Simulation summary

According to SevenNet-l3i5+D3(BJ) (machine-learned potential), trigonal Bi₄As₂Se₃ (space group P-3m1) has a volume of the unit cell (9 atoms) of 244.4 Å³ and a volume per atom of 27.15 Å³.
At the r²SCAN+U level, tetragonal La₂CuTi₃O₁₀ (space group I-4m2) shows a unit cell volume of 385.6 Å³, a number of atoms in the cell of 32 and a volume per atom of 12.05 Å³.
At the SevenNet-l3i5 (machine-learned potential) level, monoclinic GaAlO₃ (space group Cm) shows a volume of the unit cell of 205.9 Å³ and a number of atoms in the cell of 20.
At the r²SCAN+rVV10 level, triclinic C₁₈H₂₀Br₂N₄O₆ (space group P-1) shows a unit cell volume (Z = 1) of 494.0 Å³.
According to HSE, orthorhombic V₅PtC₂ (space group Immm) has a cell volume (16 atoms) of 180.3 Å³.
At the BLYP level, orthorhombic Ca₃Cu₂O₅ (space group Immm) shows a volume of the conventional unit cell (20 atoms) of 257.8 Å³.
At the LDA level, hexagonal TiB₂ shows a cell volume (3 atoms) of 24.46 Å³ and a volume per atom of 8.155 Å³.
At the r²SCAN+U level, Ba3Sr5MnTi7O24 (space group Cm) shows a unit cell volume (80 atoms) of 974.4 Å³.
According to r²SCAN, orthorhombic Ni₆Pt₅Ge (space group Immm) has a unit cell volume (Z = 2) of 311.3 Å³.
At the PET-OMat-S (machine-learned potential) level, tetragonal CdHgTe₂ (space group P-4m2) shows a volume of the conventional unit cell of 146.8 Å³, a number of formula units Z of 1 and a volume per atom of 36.71 Å³.
At the MACE-MPA-0 (machine-learned potential) level, tetragonal SiO₂ (space group I4₁/amd) shows a cell volume (Z = 4) of 107.2 Å³.
According to r²SCAN, VCr2Si6 (space group C222) has a unit cell volume of 214.4 Å³, a number of atoms in the cell of 18 and a volume per atom of 11.91 Å³.
At the r²SCAN+U level, orthorhombic La₂FeO₅ (space group Pnma) shows a conventional cell volume of 485.4 Å³ and a number of atoms in the cell of 32.
At the GGA-PBEsol level, PbZnSTe (space group I-4m2) shows a cell volume of 400.8 Å³, a number of formula units Z of 4 and a volume per atom of 25.05 Å³.
According to BLYP, rhombohedral KLi₂As (space group R3m) has a unit cell volume (hexagonal axes, 12 atoms) of 322.1 Å³.
According to GGA-PBEsol, In4B4N4AsP3 (space group P3m1) has a volume of the unit cell (Z = 1) of 223.5 Å³.
According to PET-OMat-S (machine-learned potential), cubic Fe₃Si (space group Pm-3m) has a volume of the unit cell (4 atoms) of 45.62 Å³ and a volume per atom of 11.41 Å³.
At the GGA-PBEsol level, rhombohedral CsRbO₆Br₂ (space group R3m) shows a volume of the conventional unit cell (hexagonal axes) of 563.9 Å³, a number of formula units Z of 3 and a volume per atom of 18.80 Å³.
According to GFN1-xTB (tight binding), Sn3Si7 (space group R3m) has a cell volume (hexagonal axes, 30 atoms) of 749.1 Å³ and a volume per atom of 24.97 Å³.
According to HISS, orthorhombic ordered IrAl₀.₅Ga₀.₅O₄ (space group Imm2) has a cell volume V (24 atoms) of 234.6 Å³.
At the r²SCAN level, orthorhombic Ni₂RhGe₃ (space group Cmmm) shows a cell volume V of 177.8 Å³ and a number of atoms in the cell of 12.
At the GGA-PBEsol level, monoclinic ZrW₂NbC₄ (space group C2/m) shows a volume of the conventional unit cell (16 atoms) of 175.5 Å³.
According to PET-OMat-S+D3(BJ) (machine-learned potential), HfSeS (space group P2/m) has a unit cell volume of 138.1 Å³, a number of formula units Z of 2 and a volume per atom of 23.02 Å³.
According to mBEEF, tetragonal ordered SrHf₀.₅Zr₀.₅O₃ (space group I4/m) has a unit cell volume (20 atoms) of 276.2 Å³ and a volume per atom of 13.81 Å³.
At the GGA-PBEsol level, Ni4RhAl5 (space group P4/mmm) shows a cell volume V of 120.4 Å³, a number of formula units Z of 1 and a volume per atom of 12.04 Å³.
According to r²SCAN, cubic Ni₃PdAl₄Pb₄ (space group P-43m) has a unit cell volume of 229.7 Å³ and a number of atoms in the cell of 12.
According to PET-OMat-S (machine-learned potential), monoclinic LaAsP₂ (space group C2/m) has a volume of the conventional unit cell of 345.1 Å³ and a number of formula units Z of 4.
According to r²SCAN, monoclinic Ni₂Pt₄Al₂H (space group Pm) has a volume of the unit cell of 111.3 Å³ and a number of formula units Z of 1.
At the GGA-PBEsol level, orthorhombic LiCaCd (space group Imm2) shows a unit cell volume of 298.7 Å³, a number of atoms in the cell of 12 and a volume per atom of 24.89 Å³.
According to GGA-PBE, tetragonal LiBH₄ (space group P4₂/nmc) has a unit-cell volume of 104.2 Å³ and a number of formula units Z of 2.
According to rSCAN, cubic MgS₂ (space group Pa-3) has a volume of the conventional unit cell of 227.2 Å³ and a number of atoms in the cell of 12.
At the r²SCAN level, Ti2Pd4Au3 (space group C2/m) shows a unit cell volume (18 atoms) of 281.9 Å³.